Computed values

DFT (r2SCAN) run on Y-Ru-Zn compound Y2RuZn6 (P-3m1) finished: imaginary part of the dielectric constant due to interband transitions at 3 eV = 13, imaginary part of the dielectric constant due to interband transitions at 5 eV = 6.2
DFT (r2SCAN) run on Hf-Zn-Ga compound HfZnGa (C2/m) finished: imaginary part of the dielectric constant due to interband transitions at 3 eV = 17, imaginary part of the dielectric constant due to interband transitions at 5 eV = 15
DFT (r2SCAN) run on magnesium gold oxide (MgAuO2) (Cmmm) finished: imaginary part of the dielectric constant due to interband transitions at 3 eV = 3.5, imaginary part of the dielectric constant due to interband transitions at 5 eV = 5.7
DFT (r2SCAN) run on Pd4Cu (I4/mmm) finished: imaginary part of the dielectric constant due to interband transitions at 0.5 eV = 75, imaginary part of the dielectric constant due to interband transitions at 0.75 eV = 52, imaginary part of the dielectric constant due to interband transitions at 1 eV = 41, imaginary part of the dielectric constant due to interband transitions at 1.25 eV = 34, imaginary part of the dielectric constant due to interband transitions at 1.5 eV = 26, imaginary part of the dielectric constant due to interband transitions at 2 eV = 17
DFT (r2SCAN) run on Sr-Rh-Sn compound Sr2Rh5Sn4 (Fmmm) finished: imaginary part of the dielectric constant due to interband transitions at 0.5 eV = 59, imaginary part of the dielectric constant due to interband transitions at 0.75 eV = 52, imaginary part of the dielectric constant due to interband transitions at 1 eV = 30, imaginary part of the dielectric constant due to interband transitions at 1.25 eV = 18, imaginary part of the dielectric constant due to interband transitions at 1.5 eV = 15, imaginary part of the dielectric constant due to interband transitions at 2 eV = 12
DFT (r2SCAN) run on Ga1 Ge1 N2 V4 (P-6m2) finished: imaginary part of the dielectric constant due to interband transitions at 3 eV = 13, imaginary part of the dielectric constant due to interband transitions at 5 eV = 13
DFT (r2SCAN) run on Sc-Ni compound ScNi3 (Pm-3m) finished: imaginary part of the dielectric constant due to interband transitions at 0.5 eV = 18, imaginary part of the dielectric constant due to interband transitions at 0.75 eV = 22, imaginary part of the dielectric constant due to interband transitions at 1 eV = 23, imaginary part of the dielectric constant due to interband transitions at 1.25 eV = 22, imaginary part of the dielectric constant due to interband transitions at 1.5 eV = 33, imaginary part of the dielectric constant due to interband transitions at 2 eV = 36
DFT (r2SCAN) run on Sc2MgRh3 (P4/mmm) finished: imaginary part of the dielectric constant due to interband transitions at 0.5 eV = 49, imaginary part of the dielectric constant due to interband transitions at 0.75 eV = 46, imaginary part of the dielectric constant due to interband transitions at 1 eV = 40, imaginary part of the dielectric constant due to interband transitions at 1.25 eV = 29, imaginary part of the dielectric constant due to interband transitions at 1.5 eV = 21, imaginary part of the dielectric constant due to interband transitions at 2 eV = 12